bcc Co was studied in DFT-PBEsol, where its unit-cell volume equals 21.38 Å³, its number of atoms in the cell equals 2 and its volume per atom equals 10.69 Å³.
intermetallic Sr5In4Ga [P4/mmm] was studied in DFT-r2SCAN, where its unit-cell volume equals 325.3 Å³ and its number of formula units Z equals 1.